Simulation summary

When LaAu2InO4 (lanthanum gold indium oxide) in No. 164 is calculated with PBEsol, the lowest optical phonon at the zone centre (negative if imaginary) is 21.56 cm⁻¹. When Co_Mg in Mg2Cd2Te3Se in No. 5 (growth conditions giving the lowest defect formation energy) is calculated with r²SCAN+rVV10 with HSE06 band edges, the formation energy with Fermi level at valence band top (charge +2) is 1.00 eV, the formation energy with Fermi level at valence band top (charge +1) is 0.51 eV, the formation energy with Fermi level at valence band top (charge 0) is 0.56 eV and the formation energy with Fermi level at valence band top (charge -1) is 2.52 eV. When a random substitutional alloy of IrRhP in No. 225 is calculated with r2SCAN, the volume is 14.1 Å³ per atom. We ran r²SCAN+rVV10 on Sr3SeS2 in No. 164 and found that its field gradient Vzz (Se) is 1.64 ×10²¹ V/m², its field gradient's asymmetry (Se) is 0.00, its field gradient Vzz (S) is -0.33 ×10²¹ V/m², its field gradient's asymmetry (S) is 0.00, its quadrupole coupling size (S) is 0.556 MHz and its highest NQR line (S) is 0.278 MHz. When Al on Sn's site in Ag2MgSnS4 in I-4 (in the growth that favours it most) is calculated with r²SCAN with HSE06 band edges, the formation energy with Fermi level at valence band top (charge +1) is 1.46 eV, the formation energy with Fermi level at valence band top (charge 0) is 1.29 eV and the formation energy with Fermi level at valence band top (charge -1) is 1.39 eV. We ran PET-OMAD-S (machine-learned potential) on the Rh-Pt compound RhPt in No. 166 and found that its energy relative to the P4/mmm structure is 12.91 meV/atom. We ran r2SCAN on PdNiIn3 in P3m1 and found that its resistivity from phonons at 300 K (in the basal plane) is 7.164 μΩ cm, its resistivity from phonons at 300 K (along c) is 11.02 μΩ cm, its electron-phonon coupling constant λ is 0.197 and its electrons' mean free path at 300 K is 19.35 nm. When AcAgMo2O8 (actinium silver molybdenum oxide) in No. 164 is calculated with r2SCAN, the field gradient Vzz (Ag) is -0.95 ×10²¹ V/m², the field gradient's asymmetry (Ag) is 0.00, the field gradient Vzz (Ac) is -38.1 ×10²¹ V/m², the field gradient's asymmetry (Ac) is 0.00, the field gradient Vzz (Mo) is 1.34 ×10²¹ V/m² and the field gradient's asymmetry (Mo) is 0.00. We ran r²SCAN+rVV10 on BaAgI3 (barium silver iodide) in No. 12 and found that its distance to the next valence band is 0.22 eV. We ran r2SCAN on barium hexafluoridoplatinate(IV) in No. 166 and found that its hole mass (in the ab plane) is 8.1 m_e and its hole mass (along c) is 17 m_e. When LaCuAs in P63/mmc is calculated with r2SCAN, the quadrupole coupling size (Cu) is 18.1 MHz, the highest NQR line (Cu) is 9.03 MHz, the field gradient Vzz (As) is -4.93 ×10²¹ V/m², the field gradient's asymmetry (As) is 0.00, the quadrupole coupling size (As) is 37.1 MHz and the highest NQR line (As) is 18.5 MHz. When beryllium selenate in No. 82 is calculated with r2SCAN, the net magnetic moment is 0.00 μB per atom. We ran r2SCAN on CsGeB3O7 in Pna21 and found that its formation energy is -2.40 eV per atom. We ran r²SCAN+U on MnSbO4 in No. 109 and found that its colour CIELAB (L*) is 43, its colour CIELAB (a*) is 5, its colour CIELAB (b*) is -4 and its colour CIELAB (C*) is 6. We ran r2SCAN on BaSrTa2O7 (barium strontium tantalum oxide) in No. 71 and found that its mean Bader charge (Ba) is 1.65 e, its mean Bader charge (Sr) is 1.63 e, its mean Bader charge (Ta) is 3.01 e and its mean Bader charge (O) is -1.33 e. We ran r2SCAN on the Zr-Rh-Cu compound ZrRhCu4 in No. 216 and found that its bulk modulus is 180 GPa. When GaAl4 in R-3m is calculated with r2SCAN, the volume is 16.2 Å³ per atom. In the lab, MnS (F-43m) shows a formation enthalpy of -47.6 kcal/mol (β, sphalerite, 298 K). When zinc blende manganous sulfide is calculated with r2SCAN, the formation energy is -1.12 eV per atom. When Rb3Ag2FeCl9 in P-3m1 is calculated with HSE06, the sizes of the largest moments within atomic spheres (Fe) is 4.06 μB, the sizes of the largest moments within atomic spheres (Ag) is 0.16 μB and the sizes of the largest moments within atomic spheres (Cl) is 0.12 μB. We ran r²SCAN+U on TiP3O9 in Cc and found that its calculated band gap is 1.87 eV. When rock salt barium monosulfide is calculated with r²SCAN+rVV10, the rms displacement along one axis at 0 K (Ba) is 0.039 Å and the rms displacement along one axis at 0 K (S) is 0.057 Å. We ran r²SCAN+D4 on BiSbO2S in P21/m and found that its exfoliation energy is 20.1 meV/Å². We ran r2SCAN on the Sr-Ca-Ag compound SrCaAg2 in No. 38 (remark: metallic, and in good metals electrons carry most of the heat) and found that its electronic thermal conductivity by Wiedemann Franz at 300 K is 53 W/(m K), its bulk over shear modulus is 2.21, its longitudinal sound speed is 3.33 km/s, its transverse sound speed is 1.77 km/s, its mean sound speed is 1.97 km/s, its Debye temperature is 191 K and its minimum lattice thermal conductivity is 0.40 W/(m K). We ran r2SCAN on MgNiSi (magnesium nickel silicide) in No. 62 and found that its density is 4.37 g/cm³, its energy above competing phases is -24 meV/atom, its cohesive energy is 4.11 eV/atom and its states at Fermi level is 0.36 per eV per atom.